Simulation summary

Within r2SCAN meta-GGA, monoclinic Ca2Zr3O8 (space group C2/m) (temp. 600 K) is found to have a median heat-carrier MFP of 19 nm, a κ-weighted median phonon speed of 3.4 km/s and a thermal-conductivity-weighted median phonon lifetime of 5.2 ps.

rhombohedral Li2PbHgBr6 (space group R3) was studied in r2SCAN+rVV10, where its electron effective mass equals 2.30 m_0.

Within r2SCAN meta-GGA, cubic TiTe3O8 (space group Ia-3) (temp. 300 K) is found to have a cutoff frequency for 50% of the phonon heat transport in 100 nm grains of 65 cm⁻¹ and a cutoff frequency for 90% of the phonon heat transport in 100 nm grains of 350 cm⁻¹.

Within r2SCAN meta-GGA, cubic Sr2ZnMoO6 (space group Fm-3m) is found to have a bulk modulus B of 152 GPa.

Within rVV10, triclinic C3H3P7S3 (space group P-1) is found to have a shear modulus (VRH average) of 6.54 GPa, an E_VRH of 17.02 GPa and a ν_VRH of 0.300.

Within MS0, TaMoInC (space group P-6m2) is found to have a N(E) within ~0.2 eV of EF of 0.474 states/eV per atom.

Within r2SCAN meta-GGA, He_{i} in monoclinic TiNb5C4 (space group C2/m) is found to have a difference in total cell magnetic moment (with minus without one interstitial He atom) of 0.00 μ_B.

Within r2SCAN meta-GGA, rhombohedral CaBiO3 (space group R3) is found to have a refractive index for light polarized perpendicular to the c axis of 2.449 and a refractive index for polarisation parallel to the c-axis of 2.469.

Hole transport in cubic Cu2MoO4 (space group Fd-3m) was studied in r2SCAN + SOC (remark: The undoped crystal's own electrons and holes change the coefficient by 10 μV/K or more up to 10¹⁸ per cm³ at 600 K and up to 10²⁰ at 900 K, and the second set's often at heavier doping and lower temperature too. Those values, of which some even have their sign reversed, hang on the gap, and on giving electrons and holes the same relaxation time. r2SCAN usually makes a gap too narrow. HSE06 gives these bands a gap of 1.94 eV), where its max. power factor/τ (T = 300 K) equals 21 ×10¹⁰ W/(m K² s), its max. power factor/τ (T = 600 K) equals 27 ×10¹⁰ W/(m K² s) and its max. power factor/τ (T = 900 K) equals 25 ×10¹⁰ W/(m K² s).

HfZrC2 (space group R-3m) was studied in r2SCAN meta-GGA, where its spin polarization of the current (negative for minority spin) equals 0.00 %, its smallest principal plasma frequency equals 3.47 eV, its ωp (maximum over directions) equals 3.49 eV, its resistivity–MFP product equals 29.8 10⁻¹⁶ Ω m², its (ρλ)_min (best transport axis) equals 29.6 10⁻¹⁶ Ω m² and its ρλ along the worst axis equals 29.9 10⁻¹⁶ Ω m².

orthorhombic ZrCrAl (space group Amm2) was studied in r2SCAN meta-GGA, where its magnetization equals 0.22 T and its spin polarization at the Fermi level equals -6 %.

Within r2SCAN meta-GGA, tetragonal Ti4VBi2 (space group I4/mcm) is found to have an average Bader charge of Ti of 0.97 e, an average Bader charge of V of -1.44 e and an average Bader charge of Bi of -1.21 e.

Mg30MnCrO32 (space group P4/mmm) was studied in r2SCAN+U, where its number of 3d electrons per manganese atom in filled states equals 5.2, its centre of gravity of the occupied Mn 3d states with respect to the top of the valence band equals -4.54 eV, its number of 3d electrons per chromium atom in filled states equals 4.5, its centre of gravity of the occupied Cr 3d states with respect to the top of the valence band equals -2.75 eV, its number of 2p electrons per oxygen atom in filled states equals 5.5 and its centre of gravity of the occupied O 2p states with respect to the top of the valence band equals -5.72 eV.

Within r2SCAN meta-GGA, rhombohedral Mg6Al7 (space group R-3m) is found to have a phonon energy ħω below which 50% of the resistivity ρ(77 K) arises of 17 meV.

amorphous Ge–As–Se (10 at.% Ge, 17 at.% As and 73 at.% Se) was studied in r2SCAN+rVV10 (remark: a learned potential made the glass; its conductivities tend to be high), where its Cahill-Watson-Pohl minimum thermal conductivity at T = 300 K equals 0.24 W/m·K, its high-temperature amorphous limit of thermal conductivity (Cahill–Pohl) equals 0.24 W/m·K, its compressional wave velocity equals 2.06 km/s and its transverse sound velocity vt equals 1.08 km/s.

tetragonal BaSrSi (space group P4/nmm) was studied in HSE06 hybrid DFT, where its computed smallest direct gap equals 0.28 eV, its computed band gap in the presence of spin-orbit coupling equals 0.27 eV and its computed Eg^dir (with SOC) equals 0.27 eV.